Formula; Space group; Theory; Result
Sc2Mn2N3Cl3; P-6m2; DFT (PBE); "unit-cell volume 162.5 Å³; number of atoms in the cell 10"
Al2SnSi2; Amm2; DFT (r2SCAN); "unit-cell volume 3338 Å³; number of atoms in the cell 160"
FeAs4; C2/c; DFT (PBEsol); "unit-cell volume 714.7 Å³; number of formula units Z 8"
FeGa2Se4; I-4; DFT (r2SCAN); unit-cell volume (14 atoms) 342.3 Å³
NaAgCl2; R-3m; DFT (PBE); "unit-cell volume (hexagonal axes) 271.9 Å³; number of atoms in the cell 12"
LiVO2(IO3)2; P21/c; DFT (r2SCAN); "unit-cell volume (Z = 4) 625.9 Å³; volume per atom 13.04 Å³"
Ba3Hf3Sb2P4; P-1; PET-MAD-S 1.6 (machine-learned potential); "unit-cell volume 323.4 Å³; number of formula units Z 1"
digallium pentatelluride; I4/m; MACE-MPA-0 (machine-learned potential); "unit-cell volume 459.6 Å³; number of atoms in the cell 14"
La3Pt4; R-3; DFT (r2SCAN); unit-cell volume (hexagonal axes, 42 atoms) 978.6 Å³
Zr5Se3S; Cm; DFT (PBEsol); "unit-cell volume 378.1 Å³; number of atoms in the cell 18"
Cd3MgZn2O6; P31m; DFT (LDA); unit-cell volume (12 atoms) 162.3 Å³
lithium metaphosphate; C2/c; hybrid DFT (HSE06); "unit-cell volume 450.4 Å³; number of formula units Z 8"
La2Bi4O9; C2; DFT (r2SCAN); "unit-cell volume 504.9 Å³; number of formula units Z 2; volume per atom 16.83 Å³"
Sc6Au5In; Immm; DFT (r2SCAN); unit-cell volume (Z = 2) 476.2 Å³
lutetium nickel borocarbide; I4/mmm; AM05; unit-cell volume (12 atoms) 123.0 Å³
NiMn2VO6; P1; r2SCAN+U+rVV10; unit-cell volume (Z = 1) 99.10 Å³